| compound | symmetry | case | theory | adsorption energy of O by HSE06 [eV] |
|---|---|---|---|---|
| CdCa2N2 | #139 | (110) face | the study of adsorption in HSE06 (starting from r2SCAN's structures) | 1.261 |